Computed values

formula  space group  functional  result
YIrGa  Pnma  r²SCAN  average net Bader charge per Y atom 1.71 e; average net Bader charge per Ir atom -1.76 e; average net Bader charge per Ga atom 0.05 e
Mo3Ag  P2/m  HSE12s  lowest q = 0 optical phonon frequency ν_opt (minus sign if imaginary) 60.86 cm-1